Br₃H₂ISc₂ in P3m1, No. 156; PET-MAD-S 1.6+D3(BJ) (machine-learned potential); unit cell volume: 161.2 Å³; number of formula units Z: 1
As₃CrFe₃ in C2/m, No. 12; r²SCAN+rVV10; unit cell volume (28 atoms): 419.4 Å³
Ag₂Ba₂SSe₄Sn in Cm, No. 8; PET-OMAD-S (machine-learned potential); unit cell volume (Z = 2): 510.1 Å³; volume per atom: 25.50 Å³
HfZr4N5 in R-3m; DFT (r2SCAN); unit cell volume (hexagonal axes): 360.0 Å³; number of atoms in the cell: 30; volume per atom: 12.00 Å³
NaCl-type BaSe; DFT (PBEsol); unit cell volume: 281.0 Å³; number of atoms in the cell: 8
LiFe(SeO3)2 in I-42d; r²SCAN+U; unit cell volume (Z = 8): 1144 Å³
BaO₆SrTi₂ in Fm-3m, No. 225; HSE06+D3; unit cell volume: 475.6 Å³; number of atoms in the cell: 40; volume per atom: 11.89 Å³
rock-salt GeSe in Fm-3m; DFT-LDA; unit cell volume: 167.2 Å³; number of atoms in the cell: 8; volume per atom: 20.90 Å³
Ga₂In₅Sb₇ in R3m, No. 160; DFT (r2SCAN); unit cell volume (hexagonal axes, 42 atoms): 1404 Å³
Re2S3Se in P-3m1; PBE+D3(BJ); unit cell volume (12 atoms): 206.4 Å³
scheelite-type LuO₄V in I4₁/a, No. 88; DFT (r2SCAN); unit cell volume: 273.2 Å³; number of formula units Z: 4
Mg₃OSi in Pm-3m, No. 221; WC; unit cell volume: 74.46 Å³; number of atoms in the cell: 5
OSeSn in P3₁, No. 144; DFT (r2SCAN); unit cell volume (Z = 3): 228.1 Å³
Ge₄Ni₂VZr in P4mm, No. 99; BEEF-vdW; unit cell volume (8 atoms): 122.3 Å³
BReRu₅Zr₂ in I4mm, No. 107; DFT (r2SCAN); unit cell volume: 262.1 Å³; number of formula units Z: 2
CoSi2 in C2/m; DFT (PBEsol); unit cell volume: 148.9 Å³; number of atoms in the cell: 12